With PET-MAD-S 1.6 (machine-learned potential), we obtain for Ga₃Al₂P₄Sb in Imm2 a volume of the conventional unit cell of 438.4 Å³ and a number of formula units Z of 2. With PET-OMat-S (machine-learned potential), we obtain for Hf₄Al₃ in P6/mmm a volume of the conventional unit cell (7 atoms) of 134.2 Å³. Calculations on Co₇Ni in Fm3̄m with PBEsol yield a volume of the conventional unit cell (Z = 4) of 331.7 Å³. Calculations on PdGeS₄ in P2/m with rev-vdW-DF2 yield a volume of the conventional unit cell of 112.8 Å³ and a number of formula units Z of 1. Calculations on Fe5Co2 in C2/m with r²SCAN yield a volume of the conventional unit cell (Z = 4) of 321.4 Å³. With PET-OMat-S (machine-learned potential), we obtain for TaSnS2 in P63/mmc a volume of the conventional unit cell of 171.6 Å³ and a number of atoms in the cell of 8. With r2SCAN+U, we obtain for Sr₄FeO₅ in Pmn2₁ a volume of the conventional unit cell (20 atoms) of 321.6 Å³. With PET-MAD-S 1.6 (machine-learned potential), we obtain for AISe (AgInSe₂) in P4/mmm a volume of the conventional unit cell of 89.73 Å³, a number of atoms in the cell of 4 and a volume per atom of 22.43 Å³. With HSE06, we obtain for BaPtSb2 in P2/m a volume of the conventional unit cell (Z = 1) of 117.8 Å³. With r2SCAN+rVV10, we obtain for MgSb4Te7 in P-3m1 a volume of the conventional unit cell of 382.0 Å³ and a number of formula units Z of 1. Calculations on TlAlF4 in Cmc21 with r²SCAN yield a volume of the conventional unit cell of 363.4 Å³ and a number of formula units Z of 4. With r²SCAN, we obtain for LiMgGa2 in I4/mmm a volume of the conventional unit cell (8 atoms) of 134.8 Å³. With PBE, we obtain for InGaScN₃ in I4mm a volume of the conventional unit cell (Z = 2) of 144.8 Å³ and a volume per atom of 12.07 Å³. Calculations on Ge₂ZrF₈ in C2/m with r2SCAN+rVV10 yield a volume of the conventional unit cell (Z = 2) of 325.8 Å³. Calculations on V₇Cr in I4/mmm with r2SCAN+rVV10 yield a volume of the conventional unit cell (16 atoms) of 206.1 Å³. Calculations on NiO2F2 in P-1 with vdW-DF yield a volume of the conventional unit cell (Z = 2) of 120.8 Å³. Calculations on LaY₂Mn₄Sn₄ in Immm with PET-OMat-S (machine-learned potential) yield a volume of the conventional unit cell (22 atoms) of 503.4 Å³. With PBE, we obtain for Cs₂TaNbS₆ in Fm3̄m a volume of the conventional unit cell (40 atoms) of 961.3 Å³. With r²SCAN, we obtain for TiNb3O6 in R-3 a volume of the conventional unit cell (hexagonal axes, 60 atoms) of 784.2 Å³. With r²SCAN, we obtain for Li₂CaN₂ in I4/mmm a volume of the conventional unit cell (10 atoms) of 95.60 Å³ and a volume per atom of 9.560 Å³. With HISS, we obtain for galena (lead monosulfide) a volume of the conventional unit cell (Z = 4) of 210.7 Å³ and a volume per atom of 26.34 Å³. With PBE, we obtain for Cr₂₀Mn₃P₆ in Fm3̄m a volume of the conventional unit cell (Z = 4) of 1397 Å³ and a volume per atom of 12.04 Å³. Calculations on SmMn₂Ge₂ in P2₁/m with r²SCAN yield a volume of the conventional unit cell of 190.3 Å³ and a number of atoms in the cell of 10. With MACE-MPA-0 (machine-learned potential), we obtain for Mg₂Zr₆Co₃Ru₅ in Pm a volume of the conventional unit cell (16 atoms) of 263.0 Å³. Calculations on Na₂MnAlF₇ in Imma with PBE+U yield a volume of the conventional unit cell of 579.5 Å³, a number of atoms in the cell of 44 and a volume per atom of 13.17 Å³. With r²SCAN, we obtain for Na₂InAlSeS₃ in P1 a volume of the conventional unit cell of 202.5 Å³ and a number of formula units Z of 1. Calculations on GdMg₂Ir in Cmcm with r²SCAN yield a volume of the conventional unit cell of 346.1 Å³, a number of atoms in the cell of 16 and a volume per atom of 21.63 Å³. With PBEsol, we obtain for La₃AuGa₃Ge₂ in P6̄2m a volume of the conventional unit cell of 201.6 Å³ and a number of formula units Z of 1. Calculations on Fe₄Al in I4/m with r²SCAN yield a volume of the conventional unit cell of 121.7 Å³, a number of formula units Z of 2 and a volume per atom of 12.17 Å³. Calculations on Sc₃Hf in Pm3̄m with PBE yield a volume of the conventional unit cell of 94.52 Å³ and a number of atoms in the cell of 4. Calculations on hcp elemental rhodium with PBEsol yield a volume of the conventional unit cell (2 atoms) of 26.99 Å³ and a volume per atom of 13.49 Å³. With r2SCAN+rVV10, we obtain for C₂₂H₁₂Br₂N₂O₂ in Pc a volume of the conventional unit cell (80 atoms) of 877.6 Å³ and a volume per atom of 10.97 Å³.